DFT results

r²SCAN+SOC predicts that BaMg2AgSi (space group I4mm) has a unit cell volume of 251.9 Å³ and a number of atoms in the cell of 10.

PET-OMat-S (machine-learned potential) gives the Y-Cu-Zn-Ga compound YCuZnGa<sub>2</sub> (space group I4mm) a unit cell volume (Z = 2) of 179.2 Å³.

PET-OMAD-S (machine-learned potential) predicts that GeInSbS4 (space group I-4m2) has a cell volume V (14 atoms) of 302.1 Å³.

HSE06 hybrid DFT gives the barium lutetium hafnium oxide Ba<sub>4</sub>Lu<sub>2</sub>Hf<sub>4</sub>O<sub>15</sub> (space group P2<sub>1</sub>) a volume of the conventional unit cell of 715.0 Å³ and a number of formula units Z of 2.